{"formula": "CrTa₃Se₆", "sg": "P6₃22", "xc": "r²SCAN", "energy above hull (E_hull) [meV atom⁻¹]": 0.0, "cohesive energy Ec [eV per atom]": 5.18, "N(EF) [per eV per atom]": 0.29, "unenhanced Sommerfeld coefficient γ [mJ/(mol K²)]": 6.8, "ρ [g cm⁻³]": 8.78, "energy of formation including the spin-orbit interaction [eV per atom]": -0.920}
{"formula": "Zr5Te6", "sg": "P-3m1", "xc": "r²SCAN+rVV10", "energy above hull (E_hull) [meV atom⁻¹]": 21, "cohesive energy Ec [eV per atom]": 5.14, "N(EF) [per eV per atom]": 0.48, "unenhanced Sommerfeld coefficient γ [mJ/(mol K²)]": 12.5, "ρ [g cm⁻³]": 7.14, "energy of formation including the spin-orbit interaction [eV per atom]": -1.048}
{"formula": "nadorite (PbSbO₂Cl)", "xc": "r²SCAN", "molar heat capacity at constant volume at 50 K [J/(mol K)]": 40.0, "molar heat capacity at constant volume at 100 K [J/(mol K)]": 69.0, "molar heat capacity at constant volume at 200 K [J/(mol K)]": 97.5, "molar heat capacity at constant volume at 298 K [J/(mol K)]": 109.5, "molar heat capacity at constant volume at 600 K [J/(mol K)]": 120.5, "molar heat capacity at constant volume at 1000 K [J/(mol K)]": 123.0}
{"formula": "V₂Mo₃", "sg": "R3̄m", "xc": "PBEsol+DMFT", "Sommerfeld coefficient γ [mJ/(mol K²)]": 8.730}
{"formula": "NbV₂Au₂", "sg": "I4/mmm", "xc": "r²SCAN", "energy above hull (E_hull) [meV atom⁻¹]": 24, "cohesive energy Ec [eV per atom]": 4.66, "N(EF) [per eV per atom]": 0.58, "unenhanced Sommerfeld coefficient γ [mJ/(mol K²)]": 6.80, "ρ [g cm⁻³]": 11.99, "energy of formation including the spin-orbit interaction [eV per atom]": -0.148}
{"formula": "Tl₃Pb₂BiSe₆", "sg": "C2/m", "xc": "r²SCAN+rVV10", "energy above hull (E_hull) [meV atom⁻¹]": 36, "cohesive energy Ec [eV per atom]": 3.15, "N(EF) [per eV per atom]": 0.46, "unenhanced Sommerfeld coefficient γ [mJ/(mol K²)]": 13.0, "ρ [g cm⁻³]": 8.36, "energy of formation including the spin-orbit interaction [eV per atom]": -0.399}
{"formula": "LaNiZn", "sg": "P6̄2m", "xc": "r²SCAN", "energy above hull (E_hull) [meV atom⁻¹]": 7, "cohesive energy Ec [eV per atom]": 3.70, "N(EF) [per eV per atom]": 0.70, "unenhanced Sommerfeld coefficient γ [mJ/(mol K²)]": 4.98, "ρ [g cm⁻³]": 7.38}
{"formula": "glassy As₃₁Ag₁₁S₅₈", "xc": "r²SCAN+rVV10", "remark": "a learned potential made the glass", "vibrational entropy S_vib at 300 K [k_B per atom]": 4.26, "zero-point energy (ZPE) [meV atom⁻¹]": 35.3}
{"formula": "Ta6IrSb", "sg": "Pm-3", "xc": "r²SCAN", "energy above hull (E_hull) [meV atom⁻¹]": 88, "cohesive energy Ec [eV per atom]": 7.44, "N(EF) [per eV per atom]": 0.74, "unenhanced Sommerfeld coefficient γ [mJ/(mol K²)]": 13.84, "ρ [g cm⁻³]": 16.41, "energy of formation including the spin-orbit interaction [eV per atom]": -0.293}
{"formula": "ScMg2Cu", "sg": "Cmcm", "xc": "r²SCAN", "energy above hull (E_hull) [meV atom⁻¹]": 36, "cohesive energy Ec [eV per atom]": 2.94, "N(EF) [per eV per atom]": 0.66, "unenhanced Sommerfeld coefficient γ [mJ/(mol K²)]": 6.28, "ρ [g cm⁻³]": 3.32}
{"formula": "SrNbWO₆", "sg": "P4/nmm", "xc": "PET-MAD, harmonic, at constant volume, on a structure that the potential relaxed and DFT didn't", "constant-volume heat capacity CV at 298 K (MLIP, harmonic approximation) [J/(mol K)]": 180.0}
{"formula": "Pd₆Pt₂Al", "sg": "C2/m", "xc": "r²SCAN", "energy above hull (E_hull) [meV atom⁻¹]": 39, "cohesive energy Ec [eV per atom]": 4.68, "N(EF) [per eV per atom]": 1.18, "unenhanced Sommerfeld coefficient γ [mJ/(mol K²)]": 25.11, "ρ [g cm⁻³]": 13.15, "energy of formation including the spin-orbit interaction [eV per atom]": -0.289}
{"formula": "Ni₆Al₂B", "sg": "Fm3̄m", "xc": "r²SCAN", "energy above hull (E_hull) [meV atom⁻¹]": 13, "cohesive energy Ec [eV per atom]": 5.04, "N(EF) [per eV per atom]": 0.53, "unenhanced Sommerfeld coefficient γ [mJ/(mol K²)]": 11.25, "ρ [g cm⁻³]": 7.24}
{"formula": "RbUO₃Cl", "sg": "P2₁/m", "xc": "r²SCAN", "molar heat capacity at constant volume at 50 K [J/(mol K)]": 46.2, "molar heat capacity at constant volume at 100 K [J/(mol K)]": 81.6, "molar heat capacity at constant volume at 200 K [J/(mol K)]": 112.2, "molar heat capacity at constant volume at 298 K [J/(mol K)]": 126.6, "molar heat capacity at constant volume at 600 K [J/(mol K)]": 142.2, "molar heat capacity at constant volume at 1000 K [J/(mol K)]": 146.4}
{"formula": "La₃Cu₄Sn₂Ge₂", "sg": "Immm", "xc": "r²SCAN", "energy above hull (E_hull) [meV atom⁻¹]": 0.0, "cohesive energy Ec [eV per atom]": 4.43, "N(EF) [per eV per atom]": 0.25, "unenhanced Sommerfeld coefficient γ [mJ/(mol K²)]": 6.5, "ρ [g cm⁻³]": 7.51, "energy of formation including the spin-orbit interaction [eV per atom]": -0.644}
{"formula": "TiVCAs", "sg": "P-3m1", "xc": "r²SCAN", "energy above hull (E_hull) [meV atom⁻¹]": 0.0, "cohesive energy Ec [eV per atom]": 5.80, "N(EF) [per eV per atom]": 0.25, "unenhanced Sommerfeld coefficient γ [mJ/(mol K²)]": 2.36, "ρ [g cm⁻³]": 6.19}